First-principles data

[MGGAC] copper selenophosphate in No. 215, -0.5% biaxial strain in the (001) plane: D(E) averaged from about 0.2 eV below to about 0.2 eV above E_F = 0.264 states/eV per atom
[HSE12s+SOC] ScAl2B6 in P6/mmm: D(E) averaged from about 0.2 eV below to about 0.2 eV above E_F = 0.158 states/eV per atom
[WC] Ru2RhAl3 in P-3m1, (10-10) surface, 18.2 Å film: D(E) averaged from about 0.2 eV below to about 0.2 eV above E_F = 0.609 states/eV per atom
[r²SCAN] CoIr₅Si₃ in No. 119: D(E) averaged from about 0.2 eV below to about 0.2 eV above E_F = 0.869 states/eV per atom
[LDA] Pd₂B in No. 58: D(E) averaged from about 0.2 eV below to about 0.2 eV above E_F = 0.275 states/eV per atom
[HSE12s] PdNi3Si4 in Amm2: D(E) averaged from about 0.2 eV below to about 0.2 eV above E_F = 0.196 states/eV per atom
[HSE06] Lu₂S in No. 129: D(E) averaged from about 0.2 eV below to about 0.2 eV above E_F = 0.469 states/eV per atom
[GGA-PBEsol] Sc2SnN3 in P-3m1: D(E) averaged from about 0.2 eV below to about 0.2 eV above E_F = 0.231 states/eV per atom
[HSE06+D3(BJ)] BiSbAs2 in R3m, -0.5% uniaxial strain along [1-100]: D(E) averaged from about 0.2 eV below to about 0.2 eV above E_F = 0.143 states/eV per atom, E(ε) − E(0) = 0.183 meV per atom, σ (uniaxial, tension positive) = -0.428 GPa
[r²SCAN] MgMoMn2B4 in Pmmm: D(E) averaged from about 0.2 eV below to about 0.2 eV above E_F = 0.433 states/eV per atom, G_VRH = 145.3 GPa, aggregate Young's modulus Y (VRH) = 349.6 GPa, Poisson's ratio (Hill) = 0.202, longitudinal acoustic velocity (polycrystalline average) = 8.106 km/s, transverse sound velocity v_t of the polycrystalline aggregate = 4.951 km/s
[r²SCAN] Mn₂Hf₃Si₄ in No. 12, +0.75% biaxial strain in the (001) plane: D(E) averaged from about 0.2 eV below to about 0.2 eV above E_F = 0.485 states/eV per atom, E(ε) − E(0) = 1.850 meV per atom, mean in-plane stress σ_∥ (positive = tensile) = 2.635 GPa
[r²SCAN] ScCdNi₄ in No. 216, +2% uniaxial strain along [001], other dimensions held: D(E) averaged from about 0.2 eV below to about 0.2 eV above E_F = 0.644 states/eV per atom, E(ε) − E(0) = 3.897 meV per atom, σ (uniaxial, tension positive) = 4.602 GPa
[GGA-PBEsol] Ta₂MoN₃(110) surface in No. 26, 8.2 Å film: D(E) averaged from about 0.2 eV below to about 0.2 eV above E_F = 0.412 states/eV per atom
[GGA-PBEsol] Zr₄RhGa(100) surface in No. 97, 13.3 Å film: D(E) averaged from about 0.2 eV below to about 0.2 eV above E_F = 1.040 states/eV per atom
[GGA-PBEsol] Ru₅Rh(010) surface in No. 8, 8.1 Å film: D(E) averaged from about 0.2 eV below to about 0.2 eV above E_F = 1.481 states/eV per atom
[optB86b-vdW+SOC] MnFe₅Tl₄ in No. 123: D(E) averaged from about 0.2 eV below to about 0.2 eV above E_F = 1.048 states/eV per atom, maximum site-projected spin moment = 2.415 μB, maximum absolute site-resolved orbital moment m_orb = 0.126 μB
[GGA-PBEsol] AgSn₂Te₃ in No. 71: D(E) averaged from about 0.2 eV below to about 0.2 eV above E_F = 0.379 states/eV per atom
[r²SCAN] IrRhCoAl₃ in No. 99: D(E) averaged from about 0.2 eV below to about 0.2 eV above E_F = 0.208 states/eV per atom, degree of spin polarisation around E_F = 42.10 %, maximum site-projected spin moment = 0.692 μB
[HSE12s] MnFe in No. 65, +2.4% biaxial strain in the (010) plane, other dimensions held: D(E) averaged from about 0.2 eV below to about 0.2 eV above E_F = 0.383 states/eV per atom, degree of spin polarisation around E_F = -55.26 %, maximum site-projected spin moment = 3.814 μB
[HSE06] V₃Zn₄ in No. 191: D(E) averaged from about 0.2 eV below to about 0.2 eV above E_F = 0.529 states/eV per atom
[rVV10] SrAgBi in No. 109: D(E) averaged from about 0.2 eV below to about 0.2 eV above E_F = 0.324 states/eV per atom
[HSE06] YCd₅ in No. 216: D(E) averaged from about 0.2 eV below to about 0.2 eV above E_F = 0.359 states/eV per atom
[r²SCAN] gamma′-Pt₃Al, -2% biaxial strain in the (111) plane: D(E) averaged from about 0.2 eV below to about 0.2 eV above E_F = 0.622 states/eV per atom, average Fermi velocity = 4.076 10⁵ m/s, mean in-plane stress σ_∥ (positive = tensile) = -10.39 GPa
[HLE17] Ag₂Ga₂S₃Te in No. 156, on the lattice of In2Ga2S3Te: D(E) averaged from about 0.2 eV below to about 0.2 eV above E_F = 0.516 states/eV per atom